Computed values

Within PBEsol+DMFT, NbPt2 (space group Immm) is found to have a Sommerfeld coefficient γ of 4.008 mJ/(mol K²).
ZnMg₂BN₃ (space group P6₃/mmc, hexagonal) was studied in DFT-r2SCAN, where its constant-volume heat capacity (Cv, 50 K) equals 13.3 J/(mol K), its constant-volume heat capacity (Cv, 100 K) equals 42.7 J/(mol K), its constant-volume heat capacity (Cv, 200 K) equals 93.1 J/(mol K), its constant-volume heat capacity (Cv, 298 K) equals 121.1 J/(mol K), its constant-volume heat capacity (Cv, 600 K) equals 154.0 J/(mol K) and its constant-volume heat capacity (Cv, 1000 K) equals 165.2 J/(mol K).
Within DFT-r2SCAN, Y3Mg3Ag2Zn (space group P-62m) is found to have a ΔE_hull of 7 meV per atom, a cohesive energy of the solid of 3.04 eV atom⁻¹, an electronic density of states at the Fermi level N(E_F) of 0.68 per eV per atom, a Sommerfeld parameter γ from the bare DOS at E_F of 14.49 mJ/(mol K²) and a crystallographic density D_x of 4.94 g/cm³.
Within PET-OMAD-S (machine-learned potential), Ga₂SrH₂ (space group P3̄m1, trigonal) is found to have a wavenumber of the lowest-lying optical phonon at the Brillouin zone centre (negative if imaginary) of 101.1 cm⁻¹, a linear CTE α_avg (300 K) of 20.85 ×10⁻⁶ K⁻¹, a Grüneisen parameter at 300 K of 1.403, a C_p(300 K) of 88.75 J/(mol K) and a third-law entropy at 298.15 K of 124.50 J/(mol K).
Co₂FeNb₃Ti₆ (space group Cmmm, orthorhombic) was studied in PBEsol+DMFT, where its Sommerfeld coefficient γ equals 42.90 mJ/(mol K²).
Pd₂Ni (space group P4/mmm, tetragonal) was studied in PBEsol+DMFT at 600 K with a fixed double counting, where its share of the density of states projected onto magnetic ions at the poorer gap edge in dynamical mean-field theory (0 if there is no gap or a wide band sets it) equals 0.00 % and its electronic heat capacity coefficient by DMFT equals 33.3 mJ/(mol K²).
Within DFT-r2SCAN, B2 GaCo is found to have a vibrational entropy at 50 K of 3.0 J/(mol K), a vibrational entropy at 100 K of 15.0 J/(mol K), a vibrational entropy at 200 K of 39.6 J/(mol K), a vibrational entropy at 298 K of 57.4 J/(mol K), a vibrational entropy at 600 K of 90.8 J/(mol K) and a vibrational entropy at 1000 K of 116.0 J/(mol K).
Al₂₃Ni₆La₄ (space group C2/m, monoclinic) was studied in DFT-r2SCAN, where its ΔE_hull equals 19 meV per atom, its cohesive energy of the solid equals 4.34 eV atom⁻¹, its electronic density of states at the Fermi level N(E_F) equals 0.26 per eV per atom, its Sommerfeld parameter γ from the bare DOS at E_F equals 19.8 mJ/(mol K²) and its crystallographic density D_x equals 4.49 g/cm³.
GaAu₆Si (space group P1̄, triclinic) was studied in DFT-r2SCAN, where its ΔE_hull equals 102 meV per atom, its cohesive energy of the solid equals 3.47 eV atom⁻¹, its electronic density of states at the Fermi level N(E_F) equals 0.34 per eV per atom, its Sommerfeld parameter γ from the bare DOS at E_F equals 6.32 mJ/(mol K²), its crystallographic density D_x equals 14.53 g/cm³ and its formation enthalpy with spin-orbit coupling equals 0.029 eV atom⁻¹.
Within PBEsol+DMFT, the (010) surface plane of iron dinitride (FeN2) (space group Pnnm, orthorhombic) (9.1 Å film) is found to have a Sommerfeld coefficient γ of 17.868 mJ/(mol K²).
Co₃FeCr₂Ta₆ (space group Immm, orthorhombic) was studied in PBEsol+DMFT, where its Sommerfeld coefficient γ equals 75.38 mJ/(mol K²).
Within DFT-r2SCAN, Mo₅V₄Zr (space group P4/mmm, tetragonal) is found to have a ΔE_hull of 81 meV per atom, a cohesive energy of the solid of 5.30 eV atom⁻¹, an electronic density of states at the Fermi level N(E_F) of 0.86 per eV per atom, a Sommerfeld parameter γ from the bare DOS at E_F of 20.2 mJ/(mol K²) and a crystallographic density D_x of 8.51 g/cm³.
PtSr₂Ba₂ (space group C2/m, monoclinic) was studied in r2SCAN+rVV10, where its ΔE_hull equals 13 meV per atom, its cohesive energy of the solid equals 3.32 eV atom⁻¹, its electronic density of states at the Fermi level N(E_F) equals 0.60 per eV per atom, its Sommerfeld parameter γ from the bare DOS at E_F equals 7.10 mJ/(mol K²), its crystallographic density D_x equals 4.35 g/cm³ and its formation enthalpy with spin-orbit coupling equals -0.397 eV atom⁻¹.
Within DFT-PBEsol, Al₂RhRu (space group P4/mmm, tetragonal) is found to have a third-law entropy at 298.15 K of 97.60 J/(mol K).
Within DFT-r2SCAN, Y3Co7Al2 (space group R-3m) is found to have a ΔE_hull of 37 meV per atom, a cohesive energy of the solid of 4.62 eV atom⁻¹, an electronic density of states at the Fermi level N(E_F) of 0.62 per eV per atom, a Sommerfeld parameter γ from the bare DOS at E_F of 17.6 mJ/(mol K²) and a crystallographic density D_x of 6.69 g/cm³.
Within r2SCAN+U, Sc3VO6 (space group R-3) is found to have a constant-volume heat capacity (Cv, 50 K) of 13 J/(mol K), a constant-volume heat capacity (Cv, 100 K) of 59 J/(mol K), a constant-volume heat capacity (Cv, 200 K) of 145 J/(mol K), a constant-volume heat capacity (Cv, 298 K) of 189 J/(mol K), a constant-volume heat capacity (Cv, 600 K) of 231 J/(mol K) and a constant-volume heat capacity (Cv, 1000 K) of 243 J/(mol K).
Mg₂₃La₆As (space group Fm3̄m, cubic) was studied in DFT-r2SCAN, where its ΔE_hull equals 0.0 meV per atom, its cohesive energy of the solid equals 2.44 eV atom⁻¹, its electronic density of states at the Fermi level N(E_F) equals 0.68 per eV per atom, its Sommerfeld parameter γ from the bare DOS at E_F equals 48.0 mJ/(mol K²) and its crystallographic density D_x equals 3.10 g/cm³.
Ga₃Co₂Sc (space group P6/mmm, hexagonal) was studied in DFT-r2SCAN, where its ΔE_hull equals 106 meV per atom, its cohesive energy of the solid equals 3.98 eV atom⁻¹, its electronic density of states at the Fermi level N(E_F) equals 0.65 per eV per atom, its Sommerfeld parameter γ from the bare DOS at E_F equals 9.18 mJ/(mol K²) and its crystallographic density D_x equals 7.06 g/cm³.
PbNi₆Y₁₂ (space group Im3̄, cubic) was studied in DFT-r2SCAN, where its ΔE_hull equals 0.0 meV per atom, its cohesive energy of the solid equals 4.59 eV atom⁻¹, its electronic density of states at the Fermi level N(E_F) equals 0.85 per eV per atom, its Sommerfeld parameter γ from the bare DOS at E_F equals 38.0 mJ/(mol K²), its crystallographic density D_x equals 5.82 g/cm³ and its formation enthalpy with spin-orbit coupling equals -0.367 eV atom⁻¹.
ScCuBaTe₃ (space group Cmcm, orthorhombic) was studied in r2SCAN, harmonic, where its upper-to-lower edge frequency ratio of the lowest phonon band gap (r2SCAN, 1 if no gap) equals 1, its zero-point energy E_ZP from r2SCAN phonons equals 20.1 meV per atom and its vib. entropy (298 K, r2SCAN) equals 265.2 J/(mol K).
Within PBEsol+DMFT, Pd₂NiMg (space group P4/mmm, tetragonal) is found to have a Sommerfeld coefficient γ of 35.288 mJ/(mol K²).
SrAl2P2 (space group P63/mmc) was studied in DFT-PBEsol, where its wavenumber of the lowest-lying optical phonon at the Brillouin zone centre (negative if imaginary) equals 52.04 cm⁻¹, its linear CTE α_avg (300 K) equals 8.031 ×10⁻⁶ K⁻¹, its in-plane (⊥ c) coefficient of linear thermal expansion at 300 K equals 6.599 ×10⁻⁶ K⁻¹, its linear thermal expansivity along c at 300 K equals 10.89 ×10⁻⁶ K⁻¹, its Grüneisen parameter at 300 K equals 0.999 and its C_p(300 K) equals 111.35 J/(mol K).
GaTi₂C MAX phase was studied in r2SCAN+DMFT at 600 K with a fixed double counting, where its share of the density of states projected onto magnetic ions at the poorer gap edge in dynamical mean-field theory (0 if there is no gap or a wide band sets it) equals 0.00 % and its electronic heat capacity coefficient by DMFT equals 3.04 mJ/(mol K²).
barium sulfate (BaSO4) (space group Pnma, orthorhombic) was studied in DFT-r2SCAN, where its vibrational entropy at 50 K equals 16.8 J/(mol K), its vibrational entropy at 100 K equals 48.0 J/(mol K), its vibrational entropy at 200 K equals 96.6 J/(mol K), its vibrational entropy at 298 K equals 133.8 J/(mol K), its vibrational entropy at 600 K equals 214.8 J/(mol K) and its vibrational entropy at 1000 K equals 284.4 J/(mol K). Experiment gives it a standard entropy of 132.2 J/(mol K) (298 K).